Computed values

r²SCAN+U+rVV10 run on zinc chromium fluoride (ZnCr2F12) (#2) finished: hole mass within layers = 22 m_e, hole density of states mass = 13 m_e, effective density of valence states at 300 K = 1.2e+21 per cm³, distance to the next valence band of its spin = 0.01 eV, distance to the valence top of the other spin = 0.82 eV
r²SCAN+rVV10 run on CuCd2Cl6 (C2/m) finished: hole mass within layers = 1.4 m_e, hole density of states mass = 2.4 m_e, effective density of valence states at 300 K = 9.4e+19 per cm³, distance to the next valence band of its spin = 0.99 eV, distance to the valence top of the other spin = 0.42 eV